First-principles data

Task: estimate the DFT-r2SCAN result for BaCuSe2 [P4/nmm].
Answer: energy of formation -1.16 eV/atom

Task: estimate the DFT-r2SCAN result for Ca₂La₂O₃Te₂ [I4/mmm].
Answer: energy of formation -2.83 eV/atom

Task: estimate the DFT-r2SCAN result for Hf₂Ti₃S₂ [P6₃/mmc].
Answer: energy of formation -0.91 eV/atom

Task: estimate the DFT-r2SCAN result for YSiB3O8 [P21/c].
Answer: energy of formation -2.98 eV/atom

Q: What does r²SCAN+rVV10 give for Tl₃LaTe₃ [R3c]?
A: The energy of formation is -0.87 eV/atom.

Q: What does DFT-r2SCAN give for Zr2NbGa2 [P4/mbm]?
A: The energy of formation is -0.55 eV/atom.

Q: What does DFT-r2SCAN give for BaMg [Pm-3m]?
A: The energy of formation is -0.05 eV/atom.

Q: What does DFT-r2SCAN give for V₂BeBP [P-6m2]?
A: The energy of formation is -0.67 eV/atom.

Task: estimate the DFT-PBE result for HfZrNi2Si2 [P21/m] (no spin).
Answer: energy of formation -0.91 eV/atom

Q: What does DFT-PBE give for EuNi₂Ru₂B₄ [P4₂mc]?
A: The energy of formation is -0.33 eV/atom.

Task: estimate the r²SCAN+rVV10 result for CuNbS₃ [Pnma].
Answer: energy of formation -0.90 eV/atom

Q: What does DFT-r2SCAN give for CoGeF₈ [Imm2]?
A: The energy of formation is -2.13 eV/atom.

Task: estimate the DFT-PBE result for cubic CoSe2 [Pa-3].
Answer: energy of formation -0.27 eV/atom
In the lab, CoSe2 (Pa-3) shows a formation enthalpy of -105.5 kJ/mol (298.15 K, selected mean of calorimetric and electrochemical cell values).

Q: What does DFT-PBEsol give for Pd₃Cu₃Sn₂ [P-6m2]?
A: The energy of formation is -0.29 eV/atom.

Task: estimate the DFT-r2SCAN result for antiperovskite Mn₃RhN.
Answer: energy of formation -0.51 eV/atom

Task: estimate the DFT-r2SCAN result for NaVWO6 [Cm].
Answer: energy of formation -2.40 eV/atom